Calculated properties

## Na₂CdSnS₄ (I-4, No. 82), p-type conduction
r2SCAN + spin-orbit coupling results
highest power factor over relaxation time (with a coefficient of at least 100 microvolt per K, 300 K): 5.5 ×10¹⁰ W/(m K² s)

## V11ReSi4 (P-42m)
DFT-r2SCAN results
volume: 12.8 Å³ per atom

## Fe₄O₅F₃ (P1, No. 1)
DFT-r2SCAN results
Curie Weiss temperature: -988 K

## Ba3Al2F12 (Pnnm), Ti on Al's site
DD-RSH-CAM results
transition level above valence band (+1/0): 5.92 eV
transition level below conduction band (+1/0): 7.07 eV
transition level above valence band (0/-1): 9.23 eV
transition level above valence band (-1/-3): 11.56 eV
transition level below conduction band (-1/-3): 1.43 eV

## Cs4La3AcTe8 (R-3m)
r2SCAN+rVV10 results
mean Bader basin volume (Cs): 41.4 Å³
mean Bader basin volume (La): 24.2 Å³
mean Bader basin volume (Ac): 27.7 Å³
mean Bader basin volume (Te): 53.6 Å³

## MoSTe on HfSeS
HSE06 with r2SCAN's spin-orbit shift results
remark: unreliable, as it has next to no gap
computed lower sheet's gap: 1.41 eV
computed upper sheet's gap: 1.49 eV

## amorphous La2O3, Se on O's site, mean over sites
DFT-HSE06 results
remark: this method failed its lab check; a learned potential made the glass
transition level above valence band (+2/+1): 2.32 eV
transition level below conduction band (+2/+1): 2.38 eV
transition level above valence band (+1/0): 1.22 eV
transition level below conduction band (+1/0): 3.48 eV
transition level above valence band (+2/0): 1.77 eV
transition level below conduction band (+2/0): 2.93 eV

## monoclinic HfO2 (P21/c), La on Hf's site next to Ta on Hf's site
DFT-HSE06 results
remark: the host may rearrange around La_Hf–Ta_Hf(+2); shallow levels aren't counted
highest stable charge: 2 e

## TiVN₂ (Fd-3m, No. 227)
DFT-PBEsol results
bulk modulus: 323 GPa

## Cu3Mn4S8 (Cm)
DFT-r2SCAN results
electrons per atom (filled shells, Cu 3d): 9.6
band centre from the Fermi level (filled shells, Cu 3d): -2.47 eV
electrons per atom (filled shells, Mn 3d): 5.3
band centre from the Fermi level (filled shells, Mn 3d): -3.47 eV
electrons per atom (filled shells, S 3p): 4.8
band centre from the Fermi level (filled shells, S 3p): -3.66 eV

## SrMg₂Rh₂B (P4/mmm, No. 123)
DFT-r2SCAN results
resistivity times mean free path along worst axis: 18.9 ×10⁻¹⁶ Ω m²

## Sr₂Zn₂O₂SeS (P3m1, No. 156), O vacancy (VO), crystallographic site 1c: x/a = 2/3, y/b = 1/3, z/c = 0.94
DFT-HSE06 results
remark: further charges may be stable
transition level above valence band (+2/+1): 1.25 eV
transition level below conduction band (+2/+1): 1.85 eV
transition level above valence band (+1/0): 1.63 eV
transition level below conduction band (+1/0): 1.47 eV

## Ce2AgS4 (Fdd2)
DFT-r2SCAN results
states at the Fermi level: 1.06 per eV per atom

## Si₂As₂O₇ (Fdd2, No. 43)
DFT-r2SCAN results
formation energy: -2.18 eV per atom

## BeCu2I4 (I-42m), (101) surface, 15.8 Å film
SG4 results
surface electron affinity: 2.80 eV

## Ni₃CoSe₂S₂ (Cmm2, No. 35)
DFT-r2SCAN results
volume: 17.5 Å³ per atom